First-principles data

PBE gives SiSn (P6_3mc) a volume of the unit cell of 111.5 Å³ and a number of formula units Z of 2.
r2SCAN predicts that α-PbGe4O9 has a volume of the unit cell of 538.9 Å³ and a number of atoms in the cell of 42.
r2SCAN predicts that Mg3La2N4 (P-3m1) has a volume of the unit cell of 828.4 Å³, a number of atoms in the cell of 54 and a volume per atom of 15.34 Å³.
BLYP predicts that cooperite (PtS) has a volume of the unit cell (Z = 2) of 80.76 Å³.
r2SCAN predicts that Th2Ca2Ba5O11 (I4/mmm) has a volume of the unit cell (Z = 2) of 728.4 Å³ and a volume per atom of 18.21 Å³.
SOGGA gives chalcopyrite InCuSe2 a volume of the unit cell (Z = 4) of 381.2 Å³ and a volume per atom of 23.83 Å³.
PBE predicts that MoWTaN3 (R3) has a volume of the unit cell (hexagonal axes, Z = 3) of 188.2 Å³.
SCAN gives In2AlAs3 (I-4m2) a volume of the unit cell of 314.7 Å³, a number of formula units Z of 2 and a volume per atom of 26.23 Å³.
EAM (force field) predicts that Ni3Fe (P4/mmm) has a volume of the unit cell of 44.31 Å³, a number of atoms in the cell of 4 and a volume per atom of 11.08 Å³.
rVV10 gives alpha-quartz SiO2 (P3121) a volume of the unit cell (9 atoms) of 113.5 Å³ and a volume per atom of 12.61 Å³.
r2SCAN+D4 gives Te2SO7 (Pmn2_1) a volume of the unit cell of 287.8 Å³ and a number of atoms in the cell of 20.
OFR2 predicts that KSeO4 (P-1) has a volume of the unit cell (12 atoms) of 198.4 Å³.
PET-OMAD-S+D3(BJ) (machine-learned potential) gives AlAuCl2Br2 (Cm) a volume of the unit cell (12 atoms) of 289.7 Å³ and a volume per atom of 24.14 Å³.
optB86b-vdW predicts that Ni2VSi2 (I4/mmm) has a volume of the unit cell (10 atoms) of 123.7 Å³.
HSE06 gives Sn2AcKSe4 (I4/mmm) a volume of the unit cell (16 atoms) of 482.8 Å³ and a volume per atom of 30.17 Å³.
r2SCAN+rVV10 predicts that ScGdRb2O4 (P2/c) has a volume of the unit cell of 255.0 Å³ and a number of formula units Z of 2.